DFT results

SrAs<sub>2</sub>O<sub>6</sub> (space group P-31m) by r2SCAN+rVV10 => cell volume 111.1 Å³, number of atoms in the cell 9, volume per atom 12.34 Å³
Cs2InAlH6 (space group Fm-3m) by r2SCAN meta-GGA => volume of the conventional unit cell 677.2 Å³, number of formula units Z 4
V<sub>2</sub>Co<sub>3</sub>O<sub>8</sub> (space group Cmc2<sub>1</sub>) by r2SCAN+U => unit-cell volume 575.1 Å³, number of atoms in the cell 52, volume per atom 11.06 Å³
CuNiCa<sub>2</sub> (space group Fm-3m) by r2SCAN meta-GGA => unit cell volume 332.0 Å³, number of atoms in the cell 16
FeMnTa (space group Imma) by PET-OMat-S (machine-learned potential) => unit-cell volume 155.5 Å³, number of formula units Z 4, volume per atom 12.95 Å³
MgLaAlPb2 (space group P3m1) by HSE06 hybrid DFT => unit cell volume 145.6 Å³, number of formula units Z 1
pyrite-type MnSe<sub>2</sub> by vdW-DF2 => cell volume V (Z = 4) 286.0 Å³
YSc2BN4 (space group I4/mmm, #139) by DFT (PBEsol) => unit cell volume 180.3 Å³, number of atoms in the cell 16, volume per atom 11.27 Å³